Formula	Symmetry	Method	Frequency of the lowest Γ-point optical mode (negative values denote imaginary frequencies) [cm^-1]
SnV2O6	C2/c, no. 15	r²SCAN	53.03